Simulation summary

r2SCAN+U gives CaNpO4 (calcium neptunium oxide) (C2/m, monoclinic) a unit-cell volume of 153.0 Å³ and a number of formula units Z of 2. SG4 gives intermetallic SrCaLa2Cu (P4/mmm, tetragonal) a unit-cell volume (Z = 1) of 186.0 Å³. r2SCAN predicts that intermetallic TaNi2Ir (P4/mmm, tetragonal) has a unit-cell volume (Z = 1) of 52.24 Å³. r2SCAN predicts that TlInF6 (thallium indium fluoride) (R-3, rhombohedral) has a unit-cell volume (hexagonal axes, Z = 3) of 360.1 Å³ and a volume per atom of 15.00 Å³. PBEsol+D3(BJ) gives Cl1 In1 O1 (Pmmn, orthorhombic) a unit-cell volume (6 atoms) of 112.0 Å³. HISS predicts that SrZnO2 (strontium zinc oxide) (P3121, trigonal) has a unit-cell volume (Z = 3) of 180.3 Å³. r2SCAN+rVV10 gives Ca2PtO4 (Imma) a unit-cell volume (28 atoms) of 390.2 Å³. r2SCAN gives Ca2YCuS4 (C2/m) a unit-cell volume (32 atoms) of 691.2 Å³. MACE-MPA-0 (machine-learned potential) predicts that Al1 B1 N1 P1 (P3m1, trigonal) has a unit-cell volume of 46.94 Å³, a number of atoms in the cell of 4 and a volume per atom of 11.74 Å³. r2SCAN predicts that HfNi4 (P4/mmm) has a unit-cell volume of 244.0 Å³ and a number of formula units Z of 4. PBE gives AgO (silver oxide) (P63/mmc, hexagonal) a unit-cell volume of 51.76 Å³ and a number of formula units Z of 2. LDA predicts that intermetallic AuCu3 (P63/mmc, hexagonal) has a unit-cell volume of 99.57 Å³ and a number of formula units Z of 2. r2SCAN predicts that B1 Cu1 S2 (I-42d, tetragonal) has a unit-cell volume of 225.0 Å³, a number of atoms in the cell of 16 and a volume per atom of 14.06 Å³. AM05 gives intermetallic Ni3Au (P63/mmc, hexagonal) a unit-cell volume of 96.15 Å³ and a number of atoms in the cell of 8. r2SCAN predicts that KCaRu4As4 (potassium calcium ruthenium arsenide) (P4/mmm, tetragonal) has a unit-cell volume (10 atoms) of 198.7 Å³. r2SCAN predicts that Ba2YAmO6 (barium yttrium americium oxide) (Fm-3m, cubic) has a unit-cell volume of 652.4 Å³ and a number of atoms in the cell of 40.